La4Ti5Te3O24 in P1, No. 1 by r²SCAN -> conventional cell volume 481.0 Å³, number of formula units Z 1, volume per atom 13.36 Å³
Cu3GeS4 in I-42m, No. 121 by DFT-LDA -> conventional cell volume 275.2 Å³, number of atoms in the cell 16
CsRbHOBr in Cm, No. 8 by GGA-PBEsol -> conventional cell volume 279.9 Å³, number of formula units Z 2
post-perovskite calcium tin oxide by B3LYP -> conventional cell volume (20 atoms) 250.4 Å³, volume per atom 12.52 Å³
Cd4SeTe3 in Cm, No. 8 by MACE-MPA-0 (machine-learned potential) -> conventional cell volume 561.6 Å³, number of formula units Z 2, volume per atom 35.10 Å³
Ag2ScSn in P4/mmm, No. 123 by PET-OMat-S (machine-learned potential) -> conventional cell volume (4 atoms) 81.23 Å³, volume per atom 20.31 Å³
strontium monosilicide in Cmcm, No. 63 by PET-MAD-S 1.6 (machine-learned potential) -> conventional cell volume 222.0 Å³, number of atoms in the cell 8, volume per atom 27.75 Å³
Pb2MnF6 in Cmce, No. 64 by r2SCAN+U -> conventional cell volume (36 atoms) 511.6 Å³
BaPtZn3 in Pm-3m by GGA-PBEsol -> conventional cell volume (5 atoms) 114.9 Å³, volume per atom 22.98 Å³
TlGa5I6 in C2/m, No. 12 by r2SCAN+rVV10 -> conventional cell volume 854.2 Å³, number of atoms in the cell 24
Mg2SSe in P3m1, No. 156 by DFT-LDA -> conventional cell volume 96.27 Å³, number of formula units Z 1, volume per atom 24.07 Å³
SbGaO2Se in P4mm, No. 99 by GGA-PBEsol -> conventional cell volume (5 atoms) 81.60 Å³
InSbS3 in C2/m, No. 12 by DFT-LDA -> conventional cell volume (20 atoms) 465.0 Å³, volume per atom 23.25 Å³
Sn2Ge2SeTe3 in Cm, No. 8 by PET-OMat-S (machine-learned potential) -> conventional cell volume 476.1 Å³, number of formula units Z 2
SrMgAuZn2 in Imm2, No. 44 by r²SCAN -> conventional cell volume 219.7 Å³, number of formula units Z 2
AgCd2InSe4 in I-42m by r²SCAN -> conventional cell volume 455.4 Å³, number of formula units Z 2
LaYB8 in P4_2/mnm, No. 136 by r²SCAN -> conventional cell volume (40 atoms) 428.0 Å³
MgAgAs in F-43m, No. 216 by HSEsol -> conventional cell volume 242.5 Å³, number of formula units Z 4
PdZn5 in P-62m, No. 189 by r²SCAN -> conventional cell volume 83.52 Å³, number of atoms in the cell 6, volume per atom 13.92 Å³
CaNiGa6 in P4/mmm by r²SCAN -> conventional cell volume 140.7 Å³, number of atoms in the cell 8
SnMoSe4 in C2/m, No. 12 by rVV10 -> conventional cell volume (12 atoms) 294.7 Å³, volume per atom 24.56 Å³
LuMoN3 in Ama2, No. 40 by BEEF-vdW -> conventional cell volume (Z = 4) 288.1 Å³
thallium gallium telluride in P3m1, No. 156 by r2SCAN+rVV10 -> conventional cell volume (Z = 2) 267.2 Å³, volume per atom 33.40 Å³
YRu4As2P10 in P1, No. 1 by SevenNet-l3i5 (machine-learned potential) -> conventional cell volume 271.2 Å³, number of formula units Z 1, volume per atom 15.96 Å³
RuRhCo2 in P4/mmm, No. 123 by GGA-PBE -> conventional cell volume 49.62 Å³, number of formula units Z 1
Pb3Sn2BeTe6 in C2/m, No. 12 by r²SCAN -> conventional cell volume (24 atoms) 769.4 Å³, volume per atom 32.06 Å³
Ra3Y2O5Se in P4/mmm by r²SCAN -> conventional cell volume 234.6 Å³, number of formula units Z 1
LaAcI5 in P2_1/m, No. 11 by r2SCAN+rVV10 -> conventional cell volume (Z = 2) 582.1 Å³
Sr2Ir in Fm-3m by r²SCAN -> conventional cell volume (Z = 4) 375.1 Å³
Ca2CdC3N6 in C2/m, No. 12 by GGA-PBEsol -> conventional cell volume 332.6 Å³, number of atoms in the cell 24
Dy3Co6In5 in Immm, No. 71 by GGA-PBE -> conventional cell volume 521.6 Å³, number of formula units Z 2, volume per atom 18.63 Å³
HfPd2In in Fm-3m by rVV10 -> conventional cell volume (Z = 4) 292.2 Å³, volume per atom 18.26 Å³